Computed values

revTPSS predicts that rhombohedral HgCdSTe in R3m, No. 160 has a unit cell volume (hexagonal axes, 12 atoms) of 368.6 Å³.